Calculations on Zr₃Mg₂O₈ [P6₃mc] with r2SCANh yield a unit cell volume (26 atoms) of 324.7 Å³ and a volume per atom of 12.49 Å³.
Calculations on In₄Au₅Co [Cm] with r²SCAN yield a unit cell volume of 401.3 Å³ and a number of formula units Z of 2.
With PET-OMat-S (machine-learned potential), we obtain for In2AsN [P4/mmm] a unit cell volume (4 atoms) of 75.66 Å³.
With r2SCAN+rVV10, we obtain for Ac₃Sb₂N [Pnma] a unit cell volume of 810.5 Å³ and a number of atoms in the cell of 24.
Calculations on orthorhombic perovskite PbSrO₃ with r²SCAN yield a unit cell volume of 295.8 Å³, a number of atoms in the cell of 20 and a volume per atom of 14.79 Å³.
With rVV10, we obtain for orthorhombic CoP a unit cell volume (Z = 4) of 94.48 Å³.
With OFR2, we obtain for GaFeMnW [F4̄3m] a unit cell volume of 195.5 Å³ and a number of formula units Z of 4.
Calculations on RhGaO₃ [P6₃/mmc] with r²SCAN yield a unit cell volume of 105.0 Å³ and a number of formula units Z of 2.
Calculations on HgIrAc₂ [R3̄m] with r²SCAN yield a unit cell volume (hexagonal axes, 12 atoms) of 398.0 Å³ and a volume per atom of 33.17 Å³.
Calculations on MgC₂ [P4₂/mnm] with HSE yield a unit cell volume of 76.35 Å³, a number of formula units Z of 2 and a volume per atom of 12.73 Å³.
Calculations on YSe₂ [Immm] with GGA-PBEsol yield a unit cell volume (Z = 4) of 283.8 Å³.
Calculations on CdMg₃O₂S₂ [C2] with DFT-LDA yield a unit cell volume of 268.5 Å³, a number of atoms in the cell of 16 and a volume per atom of 16.78 Å³.
Calculations on C2H7N3O2 [P-1] with MACE-MPA-0+D3(BJ) (machine-learned potential) yield a unit cell volume of 242.5 Å³, a number of formula units Z of 2 and a volume per atom of 8.662 Å³.
Calculations on W₂Ge [P3̄1m] with r²SCAN yield a unit cell volume (Z = 3) of 167.5 Å³ and a volume per atom of 18.62 Å³.
With rev-vdW-DF2, we obtain for GaAgP₂SeS₅ [P1] a unit cell volume (10 atoms) of 210.1 Å³.
Calculations on RuSe₄ [C2/m] with vdW-DF2 yield a unit cell volume of 245.8 Å³ and a number of formula units Z of 2.